{"formula": "orthorhombic HfScNb2", "sg": "Cmm2", "xc": "hybrid DFT (HSE06)", "unit cell volume (8 atoms) [Å³]": 165.2}
{"formula": "tetragonal VRh2Al3", "sg": "P4/mmm", "xc": "DFT (r2SCAN)", "unit cell volume (Z = 1) [Å³]": 82.20}
{"formula": "Ta9Sn2Pb", "sg": "C2/m", "xc": "hybrid DFT (HSE06)", "unit cell volume [Å³]": 448.1, "number of formula units Z": 2}
{"formula": "Ba4AsS3", "sg": "Pm-3m", "xc": "PET-MAD-S 1.6 (machine-learned potential)", "unit cell volume (Z = 1) [Å³]": 273.0}
{"formula": "orthorhombic Na3Cl2Br", "sg": "Immm", "xc": "DFT (PBE)", "unit cell volume [Å³]": 293.3, "number of formula units Z": 2}
{"formula": "Ta5Ge3", "sg": "I4/mcm", "xc": "SCAN", "unit cell volume [Å³]": 517.1, "number of formula units Z": 4}
{"formula": "full-Heusler Ru2TiGe", "xc": "optB86b-vdW", "unit cell volume [Å³]": 220.8, "number of formula units Z": 4}
{"formula": "Sc4BiTeSeS", "sg": "P2/m", "xc": "DFT (r2SCAN)", "unit cell volume (Z = 1) [Å³]": 179.4}
{"formula": "tetragonal BaRh2B2", "sg": "I4/mmm", "xc": "DFT (r2SCAN)", "unit cell volume (10 atoms) [Å³]": 174.9, "volume per atom [Å³]": 17.49}
{"formula": "Eu2CuAlSn2", "sg": "P3m1", "xc": "r2SCAN+rVV10", "unit cell volume [Å³]": 146.4, "number of formula units Z": 1, "volume per atom [Å³]": 24.40}
{"formula": "rhombohedral ordered Ge0.5Sn2.5C", "sg": "R3m", "xc": "DFT (PBE)", "unit cell volume (hexagonal axes) [Å³]": 555.5, "number of atoms in the cell": 24}
{"formula": "orthorhombic TaW3", "sg": "Ama2", "xc": "DFT (PBE)", "unit cell volume [Å³]": 270.1, "number of formula units Z": 4}